| compound | symmetry | functional | remark | result |
|---|---|---|---|---|
| HfZrCTe | P-3m1 | PBEsol | - | unit-cell volume (8 atoms) 138.8 Å³ |
| bcc tungsten | - | PBEsol | - | unit-cell volume (2 atoms) 31.37 Å³ |
| Mg2FeAlMo2O8 | Pmma | r2SCAN+U | - | unit-cell volume 308.3 Å³; number of atoms in the cell 28; volume per atom 11.01 Å³ |
| BaMn2Sb2 | I4/mmm | HSE06 | not the ground state; doubtful: it relaxed to a cell whose proportions differ from the given one's by over 8% | unit-cell volume 296.9 Å³; number of formula units Z 2; volume per atom 29.69 Å³ |
| potassium niobate (KNbO3) | Pm-3m | PBE | - | unit-cell volume (5 atoms) 65.30 Å³ |
| Nb5V8 | R3m | PBE | - | unit-cell volume (hexagonal axes, 39 atoms) 604.9 Å³ |
| K2Na3B3 | P4mm | r²SCAN | - | unit-cell volume 2586 Å³; number of formula units Z 10; volume per atom 32.33 Å³ |
| Li2Sr2PAs | Pmm2 | PBE | - | unit-cell volume (6 atoms) 141.2 Å³ |
| TlSeS2 | P1 | r2SCAN+rVV10 | - | unit-cell volume 224.6 Å³; number of atoms in the cell 8 |
| CdHg3STe3 | Amm2 | LDA+U | - | unit-cell volume 498.1 Å³; number of formula units Z 2; volume per atom 31.13 Å³ |
| Ta2N | I41/amd | PBEsol | - | unit-cell volume 155.4 Å³; number of formula units Z 4; volume per atom 12.95 Å³ |
| Mn2CrI6 | Pnnm | r2SCAN+U+rVV10 | - | unit-cell volume 607.1 Å³; number of formula units Z 2; volume per atom 33.73 Å³ |